Compound & Symmetry & Case & Functional & Remark & Sommerfeld parameter γ [mJ/(mol K²)] \\
\hline
CdI2-type titanium ditelluride (TiTe2) & - & - & PBEsol+DMFT & - & 3.792 \\
CsCl-type TiCo & - & strained +4.5% in shear between [001] and [110] & PBEsol+DMFT & - & 10.700 \\
C11b Cr$_2$Al & - & at 6 GPa & PBEsol+DMFT & - & 9.525 \\
Sc5Nb2O12 & C2/m & -0.5% biaxial strain in the (100) plane & PBEsol+DMFT & - & 2.98 \\
ZrRu$_2$SiGe & Pmmn & SL with (m, n) = (2, 2) & PBEsol+DMFT & - & 5.490 \\
WRuB$_4$(11$\bar{2}$0) surface & P$\bar{6}$m2 & slab thickness = 7.3 Å & PBEsol+DMFT & - & 8.610 \\
Mo$_2$SnN & P6$_3$/mmc & - & PBEsol+DMFT & - & 9.280 \\
Y$_3$RhAl$_3$Sn$_2$ & P$\bar{6}$2m & - & PBEsol+DMFT & - & 5.931 \\
RbMoTeO6 & P-31m & - & PBEsol+DMFT & - & 16.902 \\
Pd$_5$Ni$_2$ & I4/mmm & - & PBEsol+DMFT & - & 72.03 \\
CoAl$_2$ & Fm$\bar{3}$m & - & PBEsol+DMFT & - & 5.568 \\
CsCl-type VRu & - & - & PBEsol+DMFT & - & 9.964 \\
LaPdAsF & P4/nmm & - & PBEsol+DMFT & - & 10.376 \\
YNi$_2$GeP & I4mm & same cell size and shape as YRu$_2$GeP & PBEsol+DMFT & - & 5.920 \\
beta-NbPt$_3$ & - & -3.6% biaxial strain in (010), no Poisson relaxation & PBEsol+DMFT & - & 3.988 \\
CrPt$_{12}$ & Im$\bar{3}$ & - & PBEsol+DMFT & not the ground state & 52.71 \\
ZrTa$_2$Fe$_3$ & P4/mmm & - & PBEsol+DMFT & - & 41.994 \\
CaRhFeP$_2$ & I$\bar{4}$m2 & - & PBEsol+DMFT & - & 10.515 \\
RhCuTe$_4$ & P2/m & [100] axis strained uniaxially by +1.6% & PBEsol+DMFT & - & 4.266 \\
Mo$_{15}$Ru & Pm$\bar{3}$m & - & PBEsol+DMFT & - & 27.33 \\
HfNi$_3$ & Pmmn & - & PBEsol+DMFT & - & 4.808 \\
ZrTi & P-6m2 & 1 + 1 superlattice & PBEsol+DMFT & - & 5.590 \\
Ni$_5$Ag$_3$ & Pmm2 & - & PBEsol+DMFT & - & 126.40 \\
Ba3Nb2SnO9 & P-3m1 & +2% biaxial strain in the (10-10) plane & PBEsol+DMFT & - & 24.66 \\
AlNb2GaSb2 & P-4m2 & - & PBEsol+DMFT & - & 7.620 \\
TiW$_3$ & P4/nmm & - & PBEsol+DMFT & - & 11.804 \\
MoAl & Cmcm & - & PBEsol+DMFT & - & 3.864 \\
VMo$_2$P$_3$ & R32 & - & PBEsol+DMFT & - & 10.596 \\
RuIrAu$_2$ & I$\bar{4}$m2 & - & PBEsol+DMFT & doubtful: differences from other cells or methods may come from unequal k-meshes, smearings or other settings & 15.132 \\
TaNbCrFe & P4mm & - & PBEsol+DMFT & - & 9.332 \\
L12 Pd$_3$Au & - & - & PBEsol+DMFT & - & 16.160 \\
Zr$_2$VFe$_3$ & P6$_3$/mmc & - & PBEsol+DMFT & - & 50.160 \\